DFT results

Task: estimate the r2SCAN+U+rVV10 result for NaMnCrBr6 (space group P312).
Answer: net moment 8.00 μB/formula unit

Task: estimate the r²SCAN result for Ac$_{3}$O$_{8}$PuRb$_{3}$ (space group R$\bar{3}$m).
Answer: magnetic moment 4.00 μB/formula unit

Q: What does r2SCAN+rVV10 give for N$_{5}$Nb$_{4}$ (space group I4/m)?
A: The magnetic moment is 0.00 μB/formula unit.

Task: estimate the r2SCAN+U result for Fe$_{2}$NiO$_{8}$Si$_{2}$ (space group P2$_{1}$/c).
Answer: net magnetic moment per f.u. 0.00 μ_B